Computed values

| Formula | Space group | Case | Functional | Remark | Result |
|---|---|---|---|---|---|
| TaW intermetallic | Fd-3m | - | r2SCAN meta-GGA | - | mean coefficient of linear thermal expansion at 100 K 3.9 10⁻⁶/K; mean coefficient of linear thermal expansion at 200 K 5.2 10⁻⁶/K; mean coefficient of linear thermal expansion at 300 K 5.5 10⁻⁶/K; mean coefficient of linear thermal expansion at 400 K 5.6 10⁻⁶/K; mean coefficient of linear thermal expansion at 500 K 5.7 10⁻⁶/K; mean coefficient of linear thermal expansion at 700 K 5.8 10⁻⁶/K |
| La6Zn2Al intermetallic | Immm | - | r2SCAN meta-GGA | - | ρλ along the worst axis 29.5 ×10⁻¹⁶ Ω m² |
| cesium selenide Cs2Se | Fdd2 | - | r²SCAN+rVV10 | - | mean Bader atomic volume of cesium 40.7 Å3; mean Bader atomic volume of selenium 53.5 Å3 |
| potassium bismuth oxide K5BiO5 | C2/c | - | r2SCAN meta-GGA | - | electron effective mass 0.62 m_e |
| amorphous Bi46Ga40Te14 oxide | - | - | r²SCAN+rVV10 | a learned potential made the glass; this method failed its lab check; its conductivities tend to be low | thermal conductivity (Allen-Feldman, 600 K) 0.544 W m-1 K-1 |
| cerium thorium nitride CeTh5N6 | C2/m | - | r2SCAN meta-GGA | - | NN Th–N separation 2.55 Å; NN Ce–N separation 2.61 Å |
| BaCaBeSb2 | Cmc21 | - | PET-OMat-S (machine-learned potential) | - | lowest Γ-point phonon frequency excluding acoustic modes (imaginary reported as negative) 51.64 1/cm |
| yttrium copper gold germanide Y2CuAu3Ge4 | P-4m2 | - | r2SCAN meta-GGA | - | bare Drude plasma energy 3.69 eV; unscreened plasma energy (minimum over polarisation directions) 2.16 eV; energy of the lowest plasmon mode 14.84 eV; solar absorptance α_s (opaque) 42 %; visible light transmittance of a 10 nm film 21 %; hyperbolic bandwidth 0.00 eV |
| sodium magnesium tin bromide Na2MgSnBr6 | R3 | - | vdW-DF | - | formation enthalpy -1.6 eV/atom |
| Ba4B2ON4 | Cmce | C dopant on a N site | r²SCAN with HSE06 band edges | - | emission FWHM at 300 K for electron capture in charge state 0 0.55 eV |
| Mg2Ag9Sn intermetallic | P4/mmm | - | r2SCAN meta-GGA | - | dip position in the reflection spectrum 470 nm; minimum reflectance of the dip 59 % |
| Ni0.625Co0.375O | Fm-3m | random-alloy phase | r²SCAN+U | - | mean Ni–O NN distance 2.10 Å; mean Co–O NN distance 2.12 Å |